DFT results

According to r2SCAN meta-GGA, Al2SeS [P2/m] has a unit-cell volume of 199.4 Å³ and a number of formula units Z of 2.
At the HSE06+D3 level, WS₂ [R3m] shows a volume of the conventional unit cell (hexagonal axes, Z = 3) of 150.6 Å³.
At the r2SCAN+D3(BJ) level, AuTe₂Cl [Cmcm] shows a cell volume of 425.5 Å³, a number of atoms in the cell of 16 and a volume per atom of 26.59 Å³.
According to MACE-MPA-0 (machine-learned potential), MgZr₃Ru₄ [C2/m] has a unit cell volume of 272.0 Å³, a number of formula units Z of 2 and a volume per atom of 17.00 Å³.
According to MACE-MPA-0 (machine-learned potential), Fe₂PtCo₂Ni₂ [C2/m] has a volume of the conventional unit cell (Z = 2) of 168.9 Å³.
According to r2SCANh, CuFeS₂ [I4̄2d] has a unit cell volume of 292.0 Å³ and a number of formula units Z of 4.
At the r2SCAN meta-GGA level, Ge₃C [Imm2] shows a volume of the unit cell (Z = 4) of 275.7 Å³.
At the rev-vdW-DF2 level, ordered GaSe₀.₅S₀.₅ [Cm] shows a unit cell volume (8 atoms) of 184.0 Å³.
According to SevenNet-0+D3(BJ) (machine-learned potential), Mg₅CdO₆ [C2/m] has a cell volume V (24 atoms) of 240.5 Å³.
At the DFT-LDA level, CsAg₂Cl₃ [Immm] shows a volume of the conventional unit cell (Z = 2) of 305.4 Å³ and a volume per atom of 25.45 Å³.
At the r2SCAN+rVV10 level, NbMoMn₃P₅ [R3m] shows a cell volume (hexagonal axes, Z = 3) of 429.9 Å³ and a volume per atom of 14.33 Å³.
According to DFT (PBEsol), BaSrCa₄O₆ [C2/m] has a cell volume V of 367.5 Å³, a number of formula units Z of 2 and a volume per atom of 15.31 Å³.
According to r2SCAN meta-GGA, Sr₃WO₆ [C2/m] has a cell volume V of 299.4 Å³, a number of formula units Z of 2 and a volume per atom of 14.97 Å³.
At the TPSS level, KGeSb [P6₃mc] shows a volume of the conventional unit cell (Z = 2) of 190.7 Å³.
According to PET-OMat-S (machine-learned potential), MgBeZn2S4 [I-42m] has a volume of the conventional unit cell of 307.8 Å³, a number of formula units Z of 2 and a volume per atom of 19.24 Å³.
According to HSE06 hybrid DFT, LuCo2Ge2 [Fmmm] has a cell volume V of 300.4 Å³, a number of atoms in the cell of 20 and a volume per atom of 15.02 Å³.
According to r2SCAN+rVV10, Ni₂ZrS₄ [P6₃/mmc] has a unit cell volume (14 atoms) of 243.7 Å³.
At the vdW-DF3-opt1 level, AgPF₆ [Fm3̄m] shows a volume of the conventional unit cell of 536.0 Å³ and a number of formula units Z of 4.
At the DFT (PBE) level, Au₂BiSn [P6̄m2] shows a cell volume of 102.7 Å³ and a number of formula units Z of 1.
At the r2SCAN+rVV10 level, CsIn2Bi2 [I4/mmm] shows a unit cell volume of 379.9 Å³ and a number of formula units Z of 2.
According to DFT (PBEsol), SnSiO₄ [Cmmm] has a volume of the unit cell of 119.5 Å³ and a number of formula units Z of 2.
According to SCAN, Ge5C [P3m1] has a volume of the conventional unit cell (6 atoms) of 116.1 Å³.
According to DFT (PBEsol), HfZr₂TiSO₇ [C2] has a conventional cell volume of 350.1 Å³, a number of atoms in the cell of 24 and a volume per atom of 14.59 Å³.
According to rev-vdW-DF2, Sn₆S₅Se [Amm2] has a conventional cell volume of 590.7 Å³, a number of atoms in the cell of 24 and a volume per atom of 24.61 Å³.
At the r2SCAN+rVV10 level, Cu₂MnTe₃ [Pmmn] shows a cell volume (12 atoms) of 291.7 Å³.
At the r2SCAN+SOC level, Hf₃ScAg₄ [I4mm] shows a volume of the conventional unit cell of 310.2 Å³ and a number of formula units Z of 2.
According to PET-OMAD-S (machine-learned potential), Ta₅NbC₆ [C2/m] has a unit cell volume of 263.0 Å³ and a number of formula units Z of 2.
According to r2SCAN meta-GGA, LaMoN₂ [P4/mmm] has a cell volume V of 57.56 Å³ and a number of atoms in the cell of 4.
At the r2SCAN meta-GGA level, HfPtB [Pmmm] shows a unit-cell volume of 162.4 Å³ and a number of atoms in the cell of 12.
According to rev-vdW-DF2, PbCdS2 [Amm2] has a cell volume V (8 atoms) of 190.2 Å³ and a volume per atom of 23.78 Å³.
According to HSE06 hybrid DFT, SrCuO₄ [P1̄] has a unit cell volume (Z = 2) of 158.3 Å³.
According to MS2, orthorhombic SrPbO₃ has a volume of the unit cell (20 atoms) of 296.2 Å³.